First-principles data

Na₂GaAlS₄ (I-4, #82) / r²SCAN / electron effective mass 0.34 m_e
Ca₄Mg₂BiAsSb₂ (Pm, #6) / GGA-PBEsol / electron effective mass 0.30 m_e
HfGeSi₂O₈ (P3, #143), ε_biax = -1.6% in the (0001) plane / r²SCAN / electron effective mass 0.61 m_e
MgGa₂SnO₆ (P-3m1, #164) / MS2 / electron effective mass 0.29 m_e
CsRb₂NbSe₃Te (Cm, #8) / LDA / electron effective mass 1.31 m_e
zinc antimonate (C2/m, #12), external pressure of 15 GPa / GGA-PBEsol / electron effective mass 0.23 m_e
CaMg₃O₄ (Cmmm, #65) / r²SCAN / electron effective mass 0.37 m_e
CdZnIn₄O₈ (F-43m, #216) / GGA-PBEsol / electron effective mass 0.17 m_e
Rb₃KCu₂As₂ (Pm, #6) / AM05 / electron effective mass 0.27 m_e
CaLa₂FeO₆ (C2/m, #12) / r2SCAN+U / electron effective mass 2.70 m_e
KZnAsCl6 (P312) / r2SCAN+rVV10 / electron effective mass 1.50 m_e
Cs3RbAu2Bi2 (Pm) / r2SCAN+rVV10 / electron effective mass 0.31 m_e